Computed values

We ran PBEsol on Ca3VN3 [Cmcm] and found that its unit cell volume is 433.8 Å³ and its number of formula units Z is 4.